- Sc8PtAg2 (C2/m): DFT-r2SCAN compression modulus 77 GPa
- rhombohedral LiSr3RuO6 (R-3c): DFT-r2SCAN energy above hull (E_hull) 0.0 meV/atom, cohesive energy (E_coh) 5.22 eV atom⁻¹, theoretical density 5.21 g cm⁻³
- Ce2O3 (P-3m1), at 300 K: r2SCAN+U a-axis lattice thermal conductivity of a single 100 nm grain 3.1 W/mK, lattice thermal conductivity along the b axis within a single 100 nm grain 3.1 W/mK, intragrain lattice thermal conductivity along c for a grain size of 100 nm 2.9 W/mK
- tetragonal CaPt2InGe (P4/nmm): DFT-r2SCAN compression modulus 106 GPa